NiCoMoS4 in Pm by r2SCAN+rVV10 (remark: the magnetic order is undecided) => maximum atomic magnetic moment μ_max 0.45 μB, net magnetization 0.06 T, spin polarization ratio at the Fermi energy (absolute value) 31 %, energy of the lowest non-ferromagnetic order relative to the ferromagnetic state 0.0 meV per magnetic atom
Zn2Nb2Se5 in P1 by r2SCAN+rVV10 => maximum atomic magnetic moment μ_max 0.68 μB, net magnetization 0.00 T, spin polarization ratio at the Fermi energy (absolute value) 0.00 %
CoThCl6 in C2/c by r2SCAN+U+rVV10 (remark: the magnetic order is undecided) => maximum atomic magnetic moment μ_max 2.67 μB, net magnetization 0.18 T, energy of the lowest non-ferromagnetic order relative to the ferromagnetic state 0.0 meV per magnetic atom
TiNi12Zn3 in Im-3m by r²SCAN => maximum atomic magnetic moment μ_max 0.43 μB, net magnetization 0.28 T, spin polarization ratio at the Fermi energy (absolute value) 54 %